Simulation summary

r2SCAN+rVV10 run on SiC (110) (F-43m)/BaMg2P2 (0001), lattice match 3 finished: work of separation = 1.33 J/m², shortest distance across = 2.05 Å, interface dipole = 2.44 eV
r2SCAN+rVV10 run on P6/mmm YGa2(11-20) on I4/mmm Ba2SnO4(001) (remark: this method failed a lab check: work of separation) finished: work of separation = 0.907 J/m²
r2SCAN+rVV10 run on Mo3Si (111)/Hf2S (0001) finished: work of separation = 4.87 J/m², shortest distance across = 2.63 Å, contact potential = 0.0269 eV
r2SCAN+rVV10 run on CsF (100)/InGaO3 (11-20) finished: work of separation = 0.999 J/m², shortest distance across = 1.97 Å, interface dipole = -2.68 eV
r2SCAN+rVV10 run on C2/c SrSiO3(10-1) on Pnma Cd2GeAs4(100) finished: work of separation = 0.636 J/m², shortest distance across = 1.89 Å, interface dipole = -0.910 eV
r2SCAN+rVV10 run on SrTiO3 (110)/PdS (110) finished: work of separation = 0.462 J/m², shortest distance across = 1.66 Å, interface dipole = -1.50 eV
r2SCAN+rVV10 run on Ba3SnO (100)/Ru (10-10) finished: work of separation = 2.36 J/m², shortest distance across = 2.64 Å, contact potential = -1.92 eV
r2SCAN+rVV10 run on Cmcm CaAg(111) on F-43m AlSb(110) (remark: this method failed a lab check: work of separation) finished: work of separation = 1.24 J/m²
r2SCAN+rVV10 run on Ba3SnO (110)/TiRe (110) finished: work of separation = 1.25 J/m², shortest distance across = 2.87 Å, contact potential = -2.98 eV
r2SCAN+rVV10 run on NdS (100)/SrCaSn (001) (remark: this method failed a lab check: work of separation) finished: work of separation = 0.81 J/m²
r2SCAN+rVV10 run on ThP (100)/Gd3GaO6 (110) (remark: this method failed a lab check: work of separation) finished: work of separation = 1.31 J/m²
r2SCAN+rVV10 run on Ag2O (110)/Sc2O3 (110) finished: work of separation = 1.49 J/m², shortest distance across = 2.09 Å, interface dipole = 0.0377 eV